Calculations on PdRh (P-3m1, #164) with r2SCAN yield a volume of 14 Å³ per atom.